hybrid DFT (HSE06) gives Sn3Ge5 in Amm2 a conventional cell volume of 437.8 Å³ and a number of formula units Z of 2. DFT (PBEsol) gives rhombohedral BaPbF₆ in No. 148 a cell volume (hexagonal axes) of 360.2 Å³, a number of atoms in the cell of 24 and a volume per atom of 15.01 Å³.